Compound, Space group, Functional, Result
tetragonal Bi2Ti4N, I4/mmm, r²SCAN, density 8.00 g/cm³
rhombohedral cadmium sulfide (CdS), R3m, r²SCAN + spin-orbit coupling, "undoped Seebeck coefficient (a, 900 K) -634 μV/K; undoped Seebeck coefficient (c, 900 K) -697 μV/K"